Simulation summary

At the r2SCAN meta-GGA level, cristobalite-type boron arsenate shows a unit cell volume (12 atoms) of 137.0 Å³.